Calculated properties

* Br4 Mg1 Zn1 [Cmmm, no. 65]: PBE conventional cell volume 331.3 Å³, number of formula units Z 2